formula & symmetry & method & result \\
\hline
TaS3 & P21/m & r²SCAN+rVV10 & cell volume 144.4 Å³; number of formula units Z 2 \\
Cs4LaCe3Se8 & R-3m & r²SCAN+rVV10 & cell volume (hexagonal axes, 48 atoms) 1687 Å³ \\
Ni5In2 & Cccm & r2SCAN & cell volume 371.5 Å³; number of formula units Z 4 \\
rock-salt SnSe & Fm-3m & SCAN & cell volume (8 atoms) 216.1 Å³ \\
LiPbCu2F7 & Cc & HSE06 & cell volume (44 atoms) 601.9 Å³; volume per atom 13.68 Å³ \\
Zr2Ti2Hg & Cmmm & HSE06 & cell volume (Z = 4) 404.5 Å³; volume per atom 20.22 Å³ \\
Sc3Mn2IrSn3 & Amm2 & N12 & cell volume 335.6 Å³; number of atoms in the cell 18 \\
TaNb3C4 & Pmm2 & PBEsol & cell volume 180.1 Å³; number of formula units Z 2 \\
V2Se2Te & R3m & rev-vdW-DF2 & cell volume (hexagonal axes, Z = 3) 316.9 Å³ \\
MgVO3 & Cmcm & r²SCAN+rVV10 & cell volume 275.4 Å³; number of atoms in the cell 20 \\
TiSi3O8 & Immm & r2SCAN & cell volume 203.2 Å³; number of formula units Z 2 \\
CuAu3Ag2In4Sn2 & Amm2 & r2SCAN & cell volume (Z = 2) 537.5 Å³ \\
In2Al6As5N3 & Pm & PBEsol & cell volume 291.6 Å³; number of formula units Z 1 \\
KCa2CuO2Cl3 & Amm2 & r2SCAN & cell volume 347.0 Å³; number of atoms in the cell 18 \\
MnCo7O12 & P-1 & PBE+U & cell volume 180.0 Å³; number of formula units Z 1; volume per atom 9.000 Å³ \\
ordered In0.7Ga0.1Al0.2P0.6As0.4 & C2 & r2SCAN & cell volume 1002 Å³; number of atoms in the cell 40 \\
L12 Pt3Al & - & r2SCAN & cell volume 58.91 Å³; number of atoms in the cell 4 \\
Zn2STe & P3m1 & LDA & cell volume 91.58 Å³; number of formula units Z 1 \\
Hf2NbTe2 & I4/mmm & vdW-DF3-opt2 & cell volume (Z = 2) 236.2 Å³ \\
Zn5HgS6 & P1 & PET-OMAD-S (machine-learned potential) & cell volume (12 atoms) 217.5 Å³; volume per atom 18.12 Å³ \\
Hf2ZrMoN4 & P4mm & r2SCAN & cell volume 91.54 Å³; number of atoms in the cell 8 \\
Sn5Ge10C & P3m1 & PBEsol & cell volume (16 atoms) 399.2 Å³; volume per atom 24.95 Å³ \\
PaSn4S7 & Cm & r²SCAN+rVV10 & cell volume 618.0 Å³; number of atoms in the cell 24; volume per atom 25.75 Å³ \\
HgBe3S2Te2 & P3m1 & HSEsol & cell volume 168.7 Å³; number of formula units Z 1 \\
Ti3Ag2Ge3 & P21/c & r2SCAN & cell volume (64 atoms) 1068 Å³; volume per atom 16.69 Å³ \\
CaNb2O6 & Fm-3m & PBE & cell volume (36 atoms) 493.6 Å³; volume per atom 13.71 Å³ \\
TaWSi & Pnma & r2SCAN & cell volume (12 atoms) 184.7 Å³ \\
Ba2ZnS3 & Pnma & HSE06 & cell volume 645.1 Å³; number of atoms in the cell 24; volume per atom 26.88 Å³ \\
InAlSe2 & I4/mcm & MS2 & cell volume (16 atoms) 404.4 Å³; volume per atom 25.27 Å³ \\
ordered Mg0.5Cd0.5Se & Cm & PBEsol & cell volume 217.2 Å³; number of atoms in the cell 8 \\
Ca2AlGeAs & P21/m & r2SCAN & cell volume (10 atoms) 245.8 Å³ \\
ordered Zn0.5Hg0.5Se0.5Te0.5 & P3m1 & BEEF-vdW & cell volume 370.8 Å³; number of atoms in the cell 12 \\